Simulation summary

Compound, Symmetry, Method, Result
Li3TcH7, P1, DFT-r2SCAN, total spin moment 0.00 μB per formula unit
BaYZrPdAu, C2/m, DFT-r2SCAN, total spin moment per formula unit 0.00 μB
Fe8Zn, I4/mmm, DFT-PBEsol, magnetic moment 17.24 μB/formula unit
Ba3NiTa2O9, P-3m1, r²SCAN+U, net moment 0.00 μB/formula unit
LiBePS4, P-42c, r²SCAN+rVV10, net magnetic moment 0.00 μB per formula unit
Co6Sn2B, Fm-3m, DFT-r2SCAN, total magnetic moment 0.00 μB per formula unit
Bi2Sb2Te3, R-3m, r²SCAN+rVV10, net magnetic moment 0.00 μB/formula unit
C15 YNi2, -, DFT-r2SCAN, total moment μ_tot 0.00 μB per formula unit
Y3Rh7Si2, R-3m, r²SCAN+rVV10, net magnetic moment 0.00 μB per formula unit
Mn3Co2Al3, P4/mmm, DFT-r2SCAN, magnetic moment per formula unit 0.00 μB
Zr2Nb2C3As, P6_3/mmc, DFT-r2SCAN, total magnetic moment 0.00 μB per formula unit
ZrSn(BO3)2, R-3, DFT-r2SCAN, total spin moment 0.00 μB/formula unit
Pt5Al3, Pbam, DFT-r2SCAN, net moment 0.00 μB/formula unit
Mg5NiPt6, Immm, DFT-r2SCAN, magnetic moment 0.00 μB per formula unit
CoPt2Ni, Cmmm, rVV10, net magnetic moment 3.23 μB per formula unit
SbPoI, P3m1, HSE06+D3, M_tot per f.u. 0.00 μ_B